Task: estimate the PET-OMAD-S (machine-learned potential) result for hexagonal Nb4BC7 [P-6m2] (remark: doubtful: it relaxed to a cell whose proportions differ from the given one's by over 8%).
Answer: volume of the unit cell 105.8 Å³, number of atoms in the cell 12 and volume per atom 8.819 Å³

Task: estimate the DFT-PBEsol result for orthorhombic Zn3Ca2O5 [Immm].
Answer: volume of the unit cell 235.2 Å³ and number of formula units Z 2

Q: What does WC give for trigonal NbLiO3?
A: The volume of the unit cell (hexagonal axes, Z = 6) is 318.7 Å³ and the volume per atom is 10.62 Å³.

Task: estimate the DFT (r2SCAN) result for Sn4As3Se [R-3m].
Answer: volume of the unit cell (hexagonal axes, 24 atoms) 586.6 Å³

Q: What does DFT (r2SCAN) give for MgCd7Si4 [P-43m]?
A: The volume of the unit cell is 262.1 Å³ and the number of formula units Z is 1.

Task: estimate the DFT (r2SCAN) result for triclinic ZnFrBP2O8 [P-1].
Answer: volume of the unit cell (26 atoms) 383.8 Å³ and volume per atom 14.76 Å³

Q: What does MACE-MPA-0 (machine-learned potential) give for trigonal CoCdMgO3 [P3m1]?
A: The volume of the unit cell is 164.8 Å³, the number of atoms in the cell is 12 and the volume per atom is 13.73 Å³.

Task: estimate the DFT (r2SCAN) result for tetragonal IrSc2C2 [I4/mmm].
Answer: volume of the unit cell 134.2 Å³ and number of formula units Z 2

Task: estimate the MACE-MPA-0+D3(BJ) (machine-learned potential) result for Na3SbS4 [I-43m].
Answer: volume of the unit cell (16 atoms) 355.5 Å³

Task: estimate the DFT (r2SCAN) result for trigonal In10Au7Cs3 [P-3m1].
Answer: volume of the unit cell 600.4 Å³, number of atoms in the cell 20 and volume per atom 30.02 Å³

Q: What does SevenNet-0 (machine-learned potential) give for La2LuAlO6 [C2/m]?
A: The volume of the unit cell (20 atoms) is 259.0 Å³.

Task: estimate the DFT (LDA) result for tetragonal Ge2SiN4 [I-42d].
Answer: volume of the unit cell 290.6 Å³, number of atoms in the cell 28 and volume per atom 10.38 Å³

Task: estimate the optB88-vdW result for CoRh3As4 [Pm].
Answer: volume of the unit cell (8 atoms) 126.3 Å³

Task: estimate the DFT (r2SCAN) result for tetragonal AlNi6Zr [P4/mmm].
Answer: volume of the unit cell (Z = 1) 94.90 Å³

Task: estimate the DFT (r2SCAN) result for LaAg2Ga2 [I4/mmm].
Answer: volume of the unit cell (Z = 2) 210.4 Å³ and volume per atom 21.04 Å³

Q: What does DFT-PBEsol give for orthorhombic CaBaSi [Pnma]?
A: The volume of the unit cell is 380.1 Å³, the number of atoms in the cell is 12 and the volume per atom is 31.68 Å³.